Simulation summary

When CrMnF4 in #14 is calculated with r²SCAN+U, the RMS atomic displacement (F, a axis, 298 K) is 0.124 Å, the b-axis RMS displacement of F at 298 K is 0.136 Å and the √⟨u_c²⟩ of F at 298 K is 0.133 Å. When GaBe2CuS4 in #121 is calculated with r2SCAN, the √⟨u_c²⟩ of Cu at 298 K is 0.098 Å, the root-mean-square displacement of copper perpendicular to the c axis at 298 K is 0.102 Å, the √⟨u_c²⟩ of Be at 298 K is 0.092 Å, the root-mean-square displacement of beryllium perpendicular to the c axis at 298 K is 0.092 Å, the √⟨u_c²⟩ of Ga at 298 K is 0.077 Å and the root-mean-square displacement of gallium perpendicular to the c axis at 298 K is 0.082 Å. We ran r2SCAN on CsNa3P4O12·4H2O in #44 and found that its RMS atomic displacement (Cs, a axis, 298 K) is 0.246 Å, its b-axis RMS displacement of Cs at 298 K is 0.176 Å, its √⟨u_c²⟩ of Cs at 298 K is 0.129 Å, its RMS atomic displacement (Na, a axis, 298 K) is 0.122 Å, its b-axis RMS displacement of Na at 298 K is 0.119 Å and its √⟨u_c²⟩ of Na at 298 K is 0.139 Å. When MnBaSe2 in #14 is calculated with r²SCAN+rVV10, the RMS atomic displacement (Ba, a axis, 298 K) is 0.118 Å, the b-axis RMS displacement of Ba at 298 K is 0.116 Å, the √⟨u_c²⟩ of Ba at 298 K is 0.118 Å, the RMS atomic displacement (Mn, a axis, 298 K) is 0.123 Å, the b-axis RMS displacement of Mn at 298 K is 0.129 Å and the √⟨u_c²⟩ of Mn at 298 K is 0.141 Å.